Calculated properties

Ni3Pt4In (space group Pmmm) / PBEsol+DMFT / Sommerfeld coefficient 58.608 mJ/(mol K²)